DFT results

Compound  Space group  Method  Resistivity–mean free path product along the worst axis [×10⁻¹⁶ Ω m²]
orthorhombic Cu14PtPd  Amm2, no. 38  r²SCAN  11.7